According to r2SCAN+U, RbCo(SeO4)2 (space group P-1) has a VB effective density of states at 300 K of 2.4e+20 per cm³, an E(VB) − E(VB−1) in the spin channel of the valence-band maximum of 0.01 eV and an absolute VBM↑–VBM↓ separation of 0.05 eV.
According to r2SCAN meta-GGA, clinopyroxene ZnCaGe₂O₆ (calculated at 600 K) has a phonon thermal conductivity along the a axis of 2.2 W/mK, a lattice thermal conductivity along the b axis of 1.9 W/mK and a κL along c of 2.9 W/mK.
At the r2SCAN+rVV10 level, rhombohedral Re₂Cs₂S₅ (space group R3̄c) shows a per-atom electron population of the occupied Cs(5p) states of 6.0, a normalized first moment of the occupied Cs 5p projected density of states about the VBM of -8.61 eV, a per-atom electron population of the occupied Re(5d) states of 5.5, a normalized first moment of the occupied Re 5d projected density of states about the VBM of -4.08 eV, a per-atom electron population of the occupied S(3p) states of 4.6 and a normalized first moment of the occupied S 3p projected density of states about the VBM of -3.66 eV.
According to DFT (HSE06), rhombohedral Ge₂V₃S₆ (space group R3̄) (start: HSE06) has a HSE06 generalized Kohn–Sham gap underlying the G₀W₀ calculation of 2.37 eV.